Computed values

We ran r²SCAN+rVV10 on Rb2PdI2Br2 [Pmm2, No. 25] and found that its iodine electric field gradient (V_zz) is 59.9 ×10²¹ V/m², its I-site field-gradient asymmetry parameter is 0.11, its absolute value of the nuclear quadrupole coupling constant of iodine is 997 MHz, its highest I NQR frequency is 298 MHz, its bromine electric field gradient (V_zz) is 32.2 ×10²¹ V/m² and its Br-site field-gradient asymmetry parameter is 0.19.

We ran r²SCAN+U on RbNa2MoO4 [I-42m] and found that its oxygen electric field gradient (V_zz) is -3.70 ×10²¹ V/m², its O-site field-gradient asymmetry parameter is 0.57, its absolute value of the nuclear quadrupole coupling constant of oxygen is 2.29 MHz and its highest O NQR frequency is 0.650 MHz.

When Cs2Ce2MgSe6 [C2/m, No. 12] is calculated with r²SCAN+rVV10, the cesium electric field gradient (V_zz) is -12.0 ×10²¹ V/m², the Cs-site field-gradient asymmetry parameter is 0.02, the absolute value of the nuclear quadrupole coupling constant of cesium is 0.997 MHz, the highest Cs NQR frequency is 0.214 MHz, the cerium electric field gradient (V_zz) is 6.19 ×10²¹ V/m² and the Ce-site field-gradient asymmetry parameter is 0.03.

When LaWO4F [C2/m, No. 12] is calculated with r2SCAN, the lanthanum electric field gradient (V_zz) is -9.90 ×10²¹ V/m², the La-site field-gradient asymmetry parameter is 0.04, the absolute value of the nuclear quadrupole coupling constant of lanthanum is 49.3 MHz, the highest La NQR frequency is 10.6 MHz, the tungsten electric field gradient (V_zz) is 16.4 ×10²¹ V/m² and the W-site field-gradient asymmetry parameter is 0.41.

When LiRa2ReO6 [Fm-3m] is calculated with r2SCAN, the lithium electric field gradient (V_zz) is 0.00 ×10²¹ V/m², the radium electric field gradient (V_zz) is 0.00 ×10²¹ V/m², the rhenium electric field gradient (V_zz) is 0.00 ×10²¹ V/m², the oxygen electric field gradient (V_zz) is 1.48 ×10²¹ V/m², the O-site field-gradient asymmetry parameter is 0.00 and the absolute value of the nuclear quadrupole coupling constant of oxygen is 0.917 MHz.

We ran r²SCAN+U on FeNbO4 [C2/m, No. 12] and found that its iron electric field gradient (V_zz) is -1.47 ×10²¹ V/m², its Fe-site field-gradient asymmetry parameter is 0.73, its niobium electric field gradient (V_zz) is -1.89 ×10²¹ V/m², its Nb-site field-gradient asymmetry parameter is 0.75, its absolute value of the nuclear quadrupole coupling constant of niobium is 14.6 MHz and its highest Nb NQR frequency is 2.33 MHz.

When Ca2AgAu2 [P4/mbm, No. 127] is calculated with r2SCAN, the calcium electric field gradient (V_zz) is 2.05 ×10²¹ V/m², the Ca-site field-gradient asymmetry parameter is 0.35, the absolute value of the nuclear quadrupole coupling constant of calcium is 2.02 MHz, the highest Ca NQR frequency is 0.428 MHz, the silver electric field gradient (V_zz) is 7.80 ×10²¹ V/m² and the Ag-site field-gradient asymmetry parameter is 0.00.

We ran r2SCAN on LaSnF5 [C2/c, No. 15] and found that its lanthanum electric field gradient (V_zz) is 14.0 ×10²¹ V/m², its La-site field-gradient asymmetry parameter is 0.53, its absolute value of the nuclear quadrupole coupling constant of lanthanum is 69.8 MHz, its highest La NQR frequency is 14.5 MHz, its tin electric field gradient (V_zz) is -19.0 ×10²¹ V/m² and its Sn-site field-gradient asymmetry parameter is 0.39.

When CaNiCN [P4/nmm, No. 129] is calculated with r2SCAN, the calcium electric field gradient (V_zz) is 0.57 ×10²¹ V/m², the Ca-site field-gradient asymmetry parameter is 0.00, the absolute value of the nuclear quadrupole coupling constant of calcium is 0.565 MHz, the highest Ca NQR frequency is 0.121 MHz, the nickel electric field gradient (V_zz) is -1.60 ×10²¹ V/m² and the Ni-site field-gradient asymmetry parameter is 0.00.

We ran r2SCAN on Nb2SnC MAX phase [P63/mmc] and found that its carbon electric field gradient (V_zz) is 0.08 ×10²¹ V/m² and its C-site field-gradient asymmetry parameter is 0.00.

We ran r²SCAN+rVV10 on CaInSe2 [P4/mmm] and found that its calcium electric field gradient (V_zz) is 0.74 ×10²¹ V/m², its Ca-site field-gradient asymmetry parameter is 0.00, its absolute value of the nuclear quadrupole coupling constant of calcium is 0.729 MHz, its highest Ca NQR frequency is 0.156 MHz, its indium electric field gradient (V_zz) is 1.15 ×10²¹ V/m² and its In-site field-gradient asymmetry parameter is 0.00.

When KTl(BH4)2 [R-3m, No. 166] is calculated with r2SCAN, the boron electric field gradient (V_zz) is -0.033 ×10²¹ V/m², the B-site field-gradient asymmetry parameter is 0.00, the absolute value of the nuclear quadrupole coupling constant of boron is 0.032 MHz and the highest B NQR frequency is 0.016 MHz.

When Cr5Ir6Ga [Immm, No. 71] is calculated with r2SCAN, the gallium electric field gradient (V_zz) is 1.76 ×10²¹ V/m², the Ga-site field-gradient asymmetry parameter is 0.39, the absolute value of the nuclear quadrupole coupling constant of gallium is 7.29 MHz and the highest Ga NQR frequency is 3.73 MHz.

When CaScIO6 [P-31c] is calculated with r2SCAN, the calcium electric field gradient (V_zz) is -0.32 ×10²¹ V/m², the Ca-site field-gradient asymmetry parameter is 0.00, the absolute value of the nuclear quadrupole coupling constant of calcium is 0.311 MHz, the highest Ca NQR frequency is 0.067 MHz, the scandium electric field gradient (V_zz) is 3.46 ×10²¹ V/m² and the Sc-site field-gradient asymmetry parameter is 0.00.

We ran r2SCAN on YRh5InAs2 [P4/mmm, No. 123] and found that its arsenic electric field gradient (V_zz) is 11.9 ×10²¹ V/m², its As-site field-gradient asymmetry parameter is 0.00, its absolute value of the nuclear quadrupole coupling constant of arsenic is 89.5 MHz and its highest As NQR frequency is 44.8 MHz.

When SrMnAs2 [P4/nmm, No. 129] is calculated with r2SCAN, the strontium electric field gradient (V_zz) is -2.08 ×10²¹ V/m², the Sr-site field-gradient asymmetry parameter is 0.00, the absolute value of the nuclear quadrupole coupling constant of strontium is 15.3 MHz, the highest Sr NQR frequency is 2.55 MHz, the manganese electric field gradient (V_zz) is 1.71 ×10²¹ V/m² and the Mn-site field-gradient asymmetry parameter is 0.00.